Simulation summary

Formula & Symmetry & Theory & Calculated absorption onset relative to the band gap [eV] & 589 nm birefringence & Optical constant n at 589 nm \\
\hline
LiMgAlMo3O12 & R-3 & an independent-particle absorption spectrum (r²SCAN, shifted to HSE06's gap) & 0.12 & 0.008 & 1.89 \\
In$_{2}$Se$_{5}$ & No. 12 & an independent-particle absorption spectrum (r²SCAN, shifted to HSE06's gap) & 0.40 & 1.848 & 4.18 \\